Simulation summary

We ran DFT-r2SCAN on BeZn2Se3 (P3m1) (on the lattice of BeZn2S3) and found that its average nearest-neighbor distance is 2.226 angstrom and its mean distance between the selenium site and the 4 closest atoms is 2.267 angstrom.
When a (010) film of AsNi₃S (about 13 Å thick (on the ordered crystal's own axes), with Te for the outermost S) is calculated with DFT-PBEsol, the average nearest-neighbor distance is 2.263 angstrom, the thickness between the outermost atoms is 12.02 angstrom and the distance from a substituent to the closest unsubstituted atom of the slab is 2.494 angstrom.
When the (11-20) surface of LiBaP (P63/mmc) (9.0 Å film) is calculated with DFT-HSE06, the average nearest-neighbor distance is 2.692 angstrom, the film thickness measured between the outermost atomic centers is 6.803 angstrom and the min. internuclear distance is 2.345 angstrom.
When monoclinic Ag₂O₇P₂ (C2/m, No. 12) (+2.25% shear strain between [001] and [010]) is calculated with DFT-r2SCAN, the average nearest-neighbor distance is 1.636 angstrom, the shortest O–neighbor distance in the first coordination shell is 1.509 angstrom and the longest O bond length in the first coordination shell is 1.583 angstrom.